Computed values

| Crystal | Symmetry | Case | Method | Energy of occupied surface states above the valence band maximum [eV] | Offset of the empty surface band minimum below the bulk CBM [eV] | Tensile surface stress τ averaged over in-plane directions [N/m] |
|---|---|---|---|---|---|---|
| (001) BaMo₂O₁₆P₄ surface | P2₁/c, #14 | terminated by O (out of MoO₂), with a half layer of O, a half layer of O₂P₂, a half layer of O, MoO (out of MoO₂) and OP beneath | r2SCAN+U | 0.88 | 0.46 | 0.7 |